LiSr₄CeZn₄P₇ in R3m was studied in r²SCAN, where its cell volume V (hexagonal axes) equals 1134 Å³ and its number of atoms in the cell equals 51. Os₂TiAl in P4/mmm was studied in r²SCAN, where its cell volume V equals 56.32 Å³ and its number of atoms in the cell equals 4. Sr₂PbSb₂ in Cmc2₁ was studied in vdW-DF-cx, where its cell volume V equals 696.3 Å³ and its number of formula units Z equals 4. Au₄Ag₂CdSn₂ in Cm was studied in GGA-PBEsol, where its cell volume V equals 344.5 Å³ and its number of atoms in the cell equals 18. Within PET-OMat-S (machine-learned potential), CoCu₃Al₅ in I4̄m2 is found to have a cell volume V of 278.1 Å³ and a number of atoms in the cell of 18. Li₂FeTiO₄ in Cc was studied in r²SCAN+U, where its cell volume V (Z = 4) equals 292.8 Å³ and its volume per atom equals 9.150 Å³. Within PET-OMat-S (machine-learned potential), Na2MoF6 in P-31m is found to have a cell volume V (Z = 1) of 128.0 Å³ and a volume per atom of 14.22 Å³. Within GGA-PBEsol, MgCdTe2 in R3m is found to have a cell volume V (hexagonal axes, 12 atoms) of 403.0 Å³ and a volume per atom of 33.58 Å³.